r2SCAN with HSE06 band edges gives the Mg vacancy in corundum-type Mg₄Ta₂O₉ (No. 165) (4d position, fractional coordinates 1/3, 2/3, 0.02) a (+1/+2) double donor level above the valence band of 0.85 eV, a (+1/+2) double donor level below the conduction band of 5.11 eV, a (−2/−1) double acceptor level above the valence band of 1.62 eV and a (−2/−1) double acceptor level below the conduction band of 4.33 eV. r2SCAN meta-GGA predicts that the Y–Al complex (Y_Hf–Al_Zr) in ordered Hf₀.₅Zr₀.₅O₂ (No. 7) (modeled as an ordered alloy) has a (−2/0) transition level above the valence band of 0.62 eV. r2SCAN with HSE06 band edges predicts that F on Se's site in Cu2B2SeS3 (C2) has a (0/+1) donor level above the valence band of 1.53 eV, a (0/+1) donor level below the conduction band of 1.04 eV, a (−1/0) acceptor level above the valence band of 1.82 eV, a (−1/0) acceptor level below the conduction band of 0.75 eV, a (−2/−1) double acceptor level above the valence band of 2.39 eV and a (−2/−1) double acceptor level below the conduction band of 0.18 eV. r2SCAN+rVV10 with HSE06 band edges gives H at an interstitial site in BS₂ (No. 14) a (0/+1) donor level above the valence band of 1.26 eV, a (0/+1) donor level below the conduction band of 2.01 eV, a (−1/0) acceptor level above the valence band of 1.31 eV and a (−1/0) acceptor level below the conduction band of 1.96 eV. r2SCAN with HSE06 band edges predicts that interstitial H in Ba2MgGa2P4 (C2/m) (remark: further charges may be stable) has a (−1/+1) transition level above the valence band of 0.89 eV and a (−1/+1) transition level below the conduction band of 0.03 eV. r2SCAN+rVV10 with HSE06 band edges predicts that a Sb-on-Cu antisite defect in CuSbS₃ (No. 148) (remark: further charges may be stable) has a (+1/+2) double donor level above the valence band of 0.83 eV, a (+1/+2) double donor level below the conduction band of 0.04 eV, a (0/+1) donor level above the valence band of 0.86 eV and a (0/+1) donor level below the conduction band of 0.01 eV. DD-RSH-CAM gives an Al-on-Si antisite defect in Al₂Si₂O₇ (No. 12) (remark: The perfect crystal gains by a distortion that a defect or a carrier set off in another calculation, so it is probably unstable at 0 K, and these numbers are for the undistorted form) a (−1/0) acceptor level above the valence band of 3.18 eV and a (−1/0) acceptor level below the conduction band of 6.34 eV. HSE06 hybrid DFT gives P on the Se site in AsSe₂ (No. 5) (Wyckoff position 4c at (0.03, 0.28, 0.93)) a (−1/+1) transition level above the valence band of 0.60 eV and a (−1/+1) transition level below the conduction band of 1.17 eV. r2SCAN meta-GGA gives the C–Be complex (C_As–Be_Al) in AlAs a (−2/−1) double acceptor level above the valence band of 0.32 eV. HSE06 hybrid DFT predicts that N at an interstitial site in 4H-SiC (No. 186) (remark: N_i can rearrange into a lower defect) has a (+1/+2) double donor level above the valence band of 0.12 eV, a (+1/+2) double donor level below the conduction band of 3.02 eV, a (0/+1) donor level above the valence band of 0.96 eV, a (0/+1) donor level below the conduction band of 2.18 eV, a (−1/0) acceptor level above the valence band of 2.05 eV and a (−1/0) acceptor level below the conduction band of 1.09 eV. DD-RSH-CAM gives Zr on the Y site in Sr₆Y₂Ga₄O₁₅ (No. 5) a (−1/+1) transition level above the valence band of 5.67 eV and a (−1/+1) transition level below the conduction band of 1.23 eV. r2SCAN with HSE06 band edges predicts that the Ga vacancy in CuCdGaS₃ (No. 8) (remark: further charges may be stable) has a (−3/−2) triple acceptor level above the valence band of 1.40 eV and a (−3/−2) triple acceptor level below the conduction band of 0.01 eV.